MACE-MPA-0 (machine-learned potential) predicts that LaZn2InAs (P4/nmm) has a cell volume V (10 atoms) of 225.1 Å³ and a volume per atom of 22.51 Å³.

DFT-PBEsol gives PdCu6Ge (P-6m2) a cell volume V (Z = 1) of 97.78 Å³.